[r²SCAN] In5Ge (space group Cmmm): zz component of the Ge electric-field-gradient tensor in its principal axis system = 1.03 ×10²¹ V/m², asymmetry parameter of the electric field gradient at Ge = 0.02, modulus of the germanium nuclear quadrupole coupling e²Qq/h = 4.90 MHz, highest Ge NQR frequency = 0.816 MHz